Compound  Space group  Functional  Result
Sc<sub>2</sub>Al  I4/mmm  r2SCAN  bulk resistivity times mean free path along the axis where the product is largest 16.3 ×10⁻¹⁶ Ω m²
YNiZn4  P-6m2  PBEsol  room-temperature resistivity 25.9 uOhm cm